DFT results

With r²SCAN + SOC, we obtain for holes in Ba3SrO4 (space group Cmmm) a Seebeck coefficient (1e+18 cm⁻³ doping, 300 K) of 580 μV/K, a Seebeck coefficient (1e+19 cm⁻³ doping, 300 K) of 385 μV/K, a Seebeck coefficient (1e+20 cm⁻³ doping, 300 K) of 206 μV/K and a Seebeck coefficient (1e+21 cm⁻³ doping, 300 K) of 85 μV/K.
Calculations on Ti7Rh (space group #71) with HSE06 hybrid DFT yield a density of states within about 0.2 eV of the Fermi energy of 0.824 states/eV per atom.
With r2SCAN meta-GGA, we obtain for Zr3Pd2Pt (space group #11) a spectral width of the hyperbolic regime of 0.00 eV and a mean imaginary part of the interband dielectric function from 800 to 2500 nm of 41.
With r²SCAN+rVV10, we obtain for the 193Ir Mössbauer spectrum of IrTe7Cl7 (space group P-1) an Ir Mössbauer isomer shift with respect to iridium metal of -0.58 mm/s.
Calculations on NaH5P2O6 (space group #9) with r2SCAN meta-GGA yield a formation energy from the elements of -1.56 eV/atom.
With DFT (PBEsol), we obtain for Rh3Pd (space group I4/mmm) a ρ_ab (phonon-limited, 300 K) of 8.114 μΩ-cm, a ρ_c (phonon-limited, 300 K) of 11.54 μΩ-cm, a λ_e-ph of 0.383 and an electron MFP at room temperature of 5.764 nm.
With r²SCAN + SOC, we obtain for electrons as charge carriers in LaMoO5 (space group #14) a Seebeck coefficient (1e+18 cm⁻³ doping, 300 K) of -662 μV/K, a Seebeck coefficient (1e+19 cm⁻³ doping, 300 K) of -464 μV/K, a Seebeck coefficient (1e+20 cm⁻³ doping, 300 K) of -266 μV/K and a Seebeck coefficient (1e+21 cm⁻³ doping, 300 K) of -79 μV/K.
Calculations on Th2S3-type Ti2O3 with r²SCAN+U yield an a-axis thermal pressure coefficient at room temperature of 6.1 MPa/K, a ∂P_b/∂T at constant strain at room temperature of 6.3 MPa/K and a thermal pressure coefficient along the c axis at room temperature of 5.0 MPa/K.
Calculations on Pt6InAs (space group P4/mmm) with r2SCAN meta-GGA yield a size of the As NMR quadrupolar coupling C_Q of 2.59 MHz and a highest ν_NQR(As) of 1.29 MHz.
Calculations on CsNaFe2Br8 (space group #2) with HSE06 hybrid DFT yield a calculated E_g of 2.98 eV.
With optB88-vdW, we obtain for Hf5ScRh4 (space group P4/mmm) (remark: doubtful: it includes the strain energy of another functional's geometry) a formation energy from the elements of -0.68 eV/atom.
With r²SCAN+rVV10 shifted to the HSE06 gap, we obtain for Cs2(SeH)I (space group #11) a direct-transition absorption onset at α = 1 × 10⁴ cm⁻¹ of 4.62 eV, a calculated energy difference ΔE (absorption onset minus band gap) of 0.53 eV, a direct-transition absorption onset at α = 10 × 10⁴ cm⁻¹ of 5.20 eV, a direct optical absorption coefficient α at λ = 589 nm of 0.00 per μm and an ideal PCE at 0.5 μm absorber thickness (direct transitions only) of 0.0 %.
Calculations on Mg4In7Bi (space group #12) with r2SCAN meta-GGA yield an EFG tensor eigenvalue V_zz for Bi of 46.9 ×10²¹ V/m², a Bi-site field-gradient asymmetry parameter of 0.11, a size of the Bi NMR quadrupolar coupling C_Q of 478 MHz and a highest ν_NQR(Bi) of 79.7 MHz.
Calculations on YCuSnSe3 (space group P21/m) with r²SCAN shifted to the HSE06 gap yield a calculated energy difference ΔE (absorption onset minus band gap) of 0.42 eV, a direct-transition absorption onset at α = 10 × 10⁴ cm⁻¹ of 2.50 eV, a direct optical absorption coefficient α at λ = 589 nm of 0.90 per μm and an ideal PCE at 0.5 μm absorber thickness (direct transitions only) of 18.4 %.
Calculations on NiH6C4O6 (space group #14) with r²SCAN+rVV10 yield a B_0 of 18 GPa.
With DFT (PBEsol), we obtain for CaLaPdZn (space group #216) (on the lattice of CaLaPdAu) a ρ(300 K) of 31.0 μΩ-cm.